Calculated properties

crystal	space group	case	method	remark	result
Al2B3As3Sb2	Imm2	at 16 GPa	MACE-MPA-0 (machine-learned potential)	doubtful: it relaxed to a cell whose proportions differ from the given one's by over 8%	minimum optical phonon frequency ω$_{min}$ at the Γ point (imaginary modes negative) 32.48 cm-1
Zr$_2$As$_2$TeSe	Imm2	-	r²SCAN	-	V$_{zz}$ at the As nucleus 22.6 ×10²¹ V/m²; As quadrupolar asymmetry parameter η$_Q$ 0.28; As NQCC (absolute value) 170 MHz; highest-frequency As NQR line 86.2 MHz; V$_{zz}$ at the Te nucleus 14.7 ×10²¹ V/m²; Te quadrupolar asymmetry parameter η$_Q$ 0.25
Cmcm CaPtO$_3$(010) with a P4/mmm NbIr(100) overlayer	-	-	r2SCAN+rVV10	-	shortest interfacial contact distance 1.82 angstrom; interfacial dipole -2.71 eV
trigonal LiKSO$_4$	-	-	r²SCAN	-	max. EO coefficient r$_{ij}$ 1.35 pm/V; largest product of the cubed refractive index and the Pockels coefficient 4.39 pm/V; maximum electro-optic figure of merit n³r/ε (ε along the field) 0.84 pm/V
chalcopyrite CdGeP2	I-42d	-	r²SCAN	-	magnetic moment per atom 0.00 μB per atom
Pu$_2$CaRbCl$_8$	P2/m	-	r2SCAN+rVV10	-	computed electronic band gap 0.00 eV
Ba2MnGaSe5	Cmc21	-	r2SCAN+rVV10	-	V$_{zz}$ at the Mn nucleus -1.95 ×10²¹ V/m²; Mn quadrupolar asymmetry parameter η$_Q$ 0.61; Mn NQCC (absolute value) 15.5 MHz; highest-frequency Mn NQR line 4.39 MHz; V$_{zz}$ at the Ga nucleus -4.34 ×10²¹ V/m²; Ga quadrupolar asymmetry parameter η$_Q$ 0.09
Sn$_2$PtNiSr	P4/nmm	-	OFR2	-	N(E) within ~0.2 eV of E$_F$ 0.557 states/eV per atom
Al$_2$V$_3$Nb$_3$	I4mm	-	PET-OMat-S (machine-learned potential)	-	bulk modulus B 149 GPa
Ti$_2$Ba$_5$N$_6$	P$\bar{1}$	at a temperature of 300 K	r²SCAN	-	upper cut-off frequency enclosing 50% of the integrated spectral thermal conductivity κ(ω) 35 cm-1; upper cut-off frequency enclosing 90% of the integrated spectral thermal conductivity κ(ω) 286 cm-1
SnPt$_7$	Fm$\bar{3}$m	-	HSE12s	without LO-TO splitting	top zone-centre optical mode 191 cm-1
Nb$_3$SbS$_6$	P6$_3$/mcm	-	r2SCAN+rVV10	-	magnetic moment per atom 0.00 μB per atom
PdMg$_2$O$_4$	Imma	at a temperature of 300 K	r²SCAN	-	phonon frequency at 50% of cumulative κ$_{lat}$ (grain size 100 nm) 128 cm-1; phonon frequency at 90% of cumulative κ$_{lat}$ (grain size 100 nm) 294 cm-1
Rb$_2$Si$_4$O$_9$	P$\bar{1}$	-	r²SCAN	-	bulk modulus B 16 GPa
HfYF$_7$	P2$_1$	mobile electrons	r2SCAN+SOC	-	peak relaxation-time-normalized power factor at 300 K 8.1 ×10¹⁰ W/(m K² s); peak relaxation-time-normalized power factor at 600 K 13 ×10¹⁰ W/(m K² s); peak relaxation-time-normalized power factor at 900 K 13 ×10¹⁰ W/(m K² s)
β-Li$_2$SO$_4$	P2$_1$/c	valence-band holes	r2SCAN+SOC	The holes are so heavy that they may hop rather than move in bands, which the calculation assumes	thermoelectric power (TEP) at 300 K with doping of 1e+18 per cubic centimetre 819 uV/K; thermoelectric power (TEP) at 300 K with doping of 1e+19 per cubic centimetre 620 uV/K; thermoelectric power (TEP) at 300 K with doping of 1e+20 per cubic centimetre 422 uV/K; thermoelectric power (TEP) at 300 K with doping of 1e+21 per cubic centimetre 225 uV/K
GaZn$_5$	P4/mmm	-	r²SCAN	-	interband ε$_2$ at 0.5 eV 246; interband ε$_2$ at 0.75 eV 97; interband ε$_2$ at 1 eV 42; interband ε$_2$ at 1.25 eV 20; interband ε$_2$ at 1.5 eV 12; interband ε$_2$ at 2 eV 15
SbFeO$_3$	Pm	-	r²SCAN	not the ground state	average Sb-site bond length (6 nearest neighbors) 2.304 angstrom
W2Fe3Si	P63/mmc	spins parallel	LDA	-	average volume per atom 11.8 Å³ per atom
pirquitasite (SnZnAg$_2$S$_4$)	I$\bar{4}$	substitutional manganese on the tin site (Mn$_{\mathrm{Sn}}$)	r2SCAN with HSE06 band edges	further charges may be stable	zero-phonon line energy E$_{ZPL}$ for capture of a hole by the defect with charge -1 0.93 eV; reorganisation energy λ for hole capture by a centre of charge -1 0.12 eV; PL peak position for radiative hole capture by the -1 charge state 0.81 eV; emission FWHM at 300 K for hole capture in charge state -1 0.19 eV
LuMnAl2	Cmcm	-	r²SCAN	-	shear modulus μ 61 GPa; Young's modulus E 147 GPa
Cu$_2$SiSe$_3$	Imm2	-	r²SCAN	-	Cu 3d partial density of states at the Fermi level per eV per Cu atom 0.053; Si 3p partial density of states at the Fermi level per eV per Si atom 0.035; Se 4p partial density of states at the Fermi level per eV per Se atom 0.048
orthorhombic Mo$_3$Al$_2$O$_{12}$	-	oxygen self-interstitial (O$_{\mathrm{i}}$)	HSE06	-	transition level ε(+1/0) measured from the VBM 1.20 eV; transition level ε(+1/0) measured down from the CBM 4.08 eV; transition level ε(0/−1) measured from the VBM 3.47 eV; transition level ε(0/−1) measured down from the CBM 1.82 eV; transition level ε(−1/−2) measured from the VBM 3.63 eV; transition level ε(−1/−2) measured down from the CBM 1.66 eV
(11$\bar{2}$0) NiCsBr$_3$ surface	P6$_3$/mmc	top layer a half layer of CsNiBr, then Br	r2SCAN+U+rVV10	-	E$_{CBM}$ − E$_{SS}$ (lowest unoccupied surface state) 0.90 eV; mean in-plane tensile surface stress 0.0 N/m
SrBi$_2$O$_7$B$_2$	P6$_3$/m	-	r2SCAN and r2SCAN+rVV10	-	electronic contribution to the dielectric constant 4.59; ionic contribution to the dielectric constant 19.2; RI 2.14; birefringence 0.117; below-gap reflectance 0.132; electronic polarizability α$_e$ 19.9 Å³ per formula unit
CsLiN$_2$H$_4$	P6$_2$22	-	r²SCAN	-	Kurtz–Perry effective second-harmonic generation coefficient d$_{KP}$ 0.00 pm/V; maximum second-order NLO coefficient d for co-polarized fundamental and SH waves 0.00 pm/V
Fe$_3$(HPO$_4$)$_4$·4H$_2$O	P2$_1$/c	-	HSE06	-	computed electronic band gap 1.85 eV
GaFe$_8$	I4/mmm	neutral iron vacancy (V$_{\mathrm{Fe}}$) (8-fold site), Ga-rich environment, 27 atoms per supercell	PET-OMat-S (machine-learned potential)	-	E$_f$ 2.12 eV
C$_7$H$_5$NO$_4$	P$\bar{1}$	-	r2SCAN+rVV10 shifted to the HSE06 gap	-	threshold energy for direct absorption of 1 per micrometer 4.03 eV; computed excess of the optical onset over the energy gap 0.22 eV; threshold energy for direct absorption of 10 per micrometer 4.05 eV; α$_{dir}$(589 nm) 0.00 per μm; photovoltaic efficiency limit of a 0.5 μm film from direct optical transitions 0.0 %
C$_{20}$H$_{10}$N$_4$O$_2$	P$\bar{1}$	-	HSE06+D3(BJ)	-	computed electronic band gap 1.85 eV
BeMn$_2$Si$_3$	P4mm	-	r²SCAN	-	bulk modulus B 218 GPa
Co$_2$Mn	Cmcm	-	r²SCAN	-	N(E) within ~0.2 eV of E$_F$ 1.092 states/eV per atom; shear modulus (VRH average) 160.6 GPa; Young's modulus E in the Hill approximation 409.7 GPa; Poisson's ratio (Hill) 0.275; polycrystalline longitudinal sound velocity 7.360 km s⁻¹; transverse elastic wave velocity in the polycrystal 4.098 km s⁻¹